DFT results

r²SCAN with HSE06 band edges run on Sr₄Cu₂O₇ (P2₁/c), Cl_{O} defect, 4e site (0.31, 0.73, 0.19), in equilibrium with the decomposition products of the host (remark: further charges may be stable) finished: formation energy with Fermi level in mid gap = 1.53 eV
r²SCAN+rVV10 with HSE06 band edges run on bismuth diselenide (C2/m), V_{Bi} defect, growth conditions most conducive to defect formation (remark: further charges may be stable) finished: formation energy with Fermi level in mid gap = 1.03 eV
r²SCAN with HSE06 band edges run on Ca₄GeN₄ (P2₁/c), Geᵢ defect, growth conditions most conducive to defect formation (remark: further charges may be stable) finished: formation energy with Fermi level in mid gap = 2.86 eV
r²SCAN with HSE06 band edges run on Li₄UO₅ (I4/m), Mg_{Li} defect, growth conditions most conducive to defect formation finished: formation energy with Fermi level in mid gap = -0.47 eV